compound; space group; system; functional; electronic specific heat coefficient [mJ/(mol K²)]; lab value
CaNiGe (calcium nickel germanide); P4/nmm; (100) facet, 6.2 Å slab; PBEsol+DMFT; 4.668; -
Co2Pd2Ni intermetallic; I4mm; -; PBEsol+DMFT; 137.50; -
V2MoSe6 (vanadium molybdenum selenide); P-6m2; ε_[11-20] = -1%, uniaxial; PBEsol+DMFT; 29.484; -
Zr3Ag2PdAl3; P-62m; -; PBEsol+DMFT; 10.674; -
GeMoSi3V; Cm; (100) biaxial strain, ε = +1.5%; PBEsol+DMFT; 6.156; -
MoPd3 intermetallic; Pmmn; -; PBEsol+DMFT; 7.908; -
ReNi7 intermetallic; Fm-3m; -; PBEsol+DMFT; 45.640; -
ZrV2SnSe8 (zirconium vanadium tin selenide); C2; two-dimensional (2D) nanosheet, layer number N = 1; PBEsol+DMFT; 50.68; -
YNi; P21/m; -; PBEsol+DMFT; 4.168; -
Ga2MnO8Sb; Cmmm; at a pressure of 5 GPa; PBEsol+DMFT; 19.85; -
HfS2Se2V; P-3m1; -; PBEsol+DMFT; 23.412; -
iron monoboride (FeB); Cmcm; biaxially strained by +2.4% in the (001) plane, cell otherwise fixed; PBEsol+DMFT; 30.78; unstrained FeB (Pnma): Sommerfeld coefficient = 10.33 mJ/(mol K²)
YRuIrSi2 (yttrium ruthenium iridium silicide); I-4m2; -; PBEsol+DMFT; 3.810; -
Mg2Fe3In; R-3m; -; PBEsol+DMFT; 127.26; -
GeNTi2; R-3m; -; PBEsol+DMFT; 6.540; -
Sc2PdAu intermetallic; P4/mmm; -; PBEsol+DMFT; 7.228; -